Simulation summary

* BiNi<sub>2</sub>O<sub>4</sub> (Fd-3m): r²SCAN nearest neighbours (Ni–O) 2.05 Å, nearest neighbours (Bi–O) 2.14 Å
* CdMg<sub>4</sub>S<sub>2</sub>Se<sub>3</sub> (R3m): GGA-PBEsol bulk modulus 52 GPa
* CsI<sub>3</sub>Rb<sub>2</sub> (P-3m1): r2SCAN shifted to the HSE06 gap + SOC onset of direct absorption at 1 per μm 4.65 eV, calculated onset above band gap 0.03 eV, onset of direct absorption at 10 per μm 5.36 eV, direct absorption at 589 nm 0.00 per μm, efficiency of an ideal solar cell 0.5 μm thick by direct absorption 0.0 %
* Ba<sub>3</sub>Cu<sub>2</sub>Rb<sub>2</sub>S<sub>10</sub>Sb<sub>2</sub> (C2/m): r2SCAN+rVV10 shear modulus 17.1 GPa, Young's modulus 44.2 GPa, Poisson ratio 0.29, density 4.36 g/cm³, hydrostatic bulk modulus 34.7 GPa, universal anisotropy index 0.19